r2SCAN run on LaCo2Ge2 (space group P4/nmm) finished: density = 7.80 g cm⁻³
r2SCAN run on CoCO3 (space group R-3c) finished: density = 4.27 g cm⁻³, signed distance to the hull of all other phases (positive above) = -64 meV per atom, crystal binding energy relative to isolated atoms = 5.56 eV/atom; vs observed: density 4.2159 g/cm³ (cobalticalcite, X-ray)